Compound & Space group & Theory & Result \\
\hline
monoclinic La5 Na5 O26 V6 & Pm & r2SCAN+U & total magnetic moment 0.00 μB per formula unit \\
hexagonal Ca2 Fe1 O5 Y1 & P6_3/mmc & r2SCAN meta-GGA & net magnetic moment per f.u. 0.00 μB \\
tetragonal Cu2 Rb2 Te4 Ti1 & P4_2/mcm & r2SCAN+rVV10 & magnetic moment 0.00 μB/formula unit \\
cubic Cr1 Mn2 Pd1 & Fm-3m & TASK & magnetic moment per formula unit 12.49 μB \\